First-principles data

[r2SCAN+rVV10 with HSE06 band edges] HgIn4P4S (R3m), substitutional europium impurity at the mercury site, at the defect's most favorable μ limit: defect formation energy at mid-gap = 1.12 eV